Calculated properties

We ran r2SCAN+U on rhombohedral FeF<sub>3</sub> [R-3c] (at 300 K) and found that its frequency below which heat is carried in 100 nm grains (50%) is 94 cm-1 and its frequency below which heat is carried in 100 nm grains (90%) is 326 cm-1.

When Na2Ba6Si4O15 [P21/c] is calculated with r2SCAN meta-GGA, the energy above hull is 0.0 meV/atom, the cohesive energy is 5.91 eV/atom and the density is 4.93 g/cm³.

When Ba<sub>2</sub>TiSe<sub>2</sub>S<sub>2</sub> [I4/mmm] is calculated with HSE06 hybrid DFT, the electronic permittivity is 8.76, the refractive index is 2.96, the birefringence is 0.340, the reflectance below the gap is 0.245 and the electronic polarisability is 32.0 Å³ per formula unit.

We ran r2SCAN meta-GGA on Eu1 O6 Ra1 Zr2 [No. 123] and found that its magnetisation is 0.55 T.

When interstitial Co in amorphous La2O3 is calculated with HSE06 hybrid DFT (remark: this method missed its lab check; a learned potential made the glass; only 2 of 5 sites gave a value), the standard deviation over sites of the vertical level above valence band (charge +2 to +1) is 0.14 eV.

We ran r2SCAN meta-GGA on ZrFeSi<sub>2</sub> [Cmce] and found that its magnetic moment is 0.01 μB/atom.

When ScTi<sub>5</sub>In<sub>2</sub> [Amm2] is calculated with r2SCAN meta-GGA, the volume is 19.4 Å³/atom.

We ran optPBE-vdW on MgPtPd<sub>2</sub> [P4/mmm] (-2% biaxial strain in the (001) plane) and found that its density of states within about 0.2 eV of the Fermi level is 1.021 states/eV per atom, its mean Fermi velocity is 3.671 10⁵ m/s and its mean in-plane stress, positive in tension is -2.739 GPa.